Simulation summary

Within DFT-r2SCAN, monoclinic CoSrS$_{2}$O$_{8}$ (C2/m, No. 12) (in the unit cell of BaCoS$_{2}$O$_{8}$) is found to have a lowest q = 0 optical phonon frequency ν$_{opt}$ (minus sign if imaginary) of -40.47 cm^-1.